Simulation summary

Ca3Fe2Ga2O10 [Pc]; r²SCAN+U shifted to the HSE06 gap; RI (λ = 589 nm, ⊥ ab plane) 2.66; refractive index along the a axis at 589 nm 3.03; refractive index n along [010] at λ = 589 nm 3.27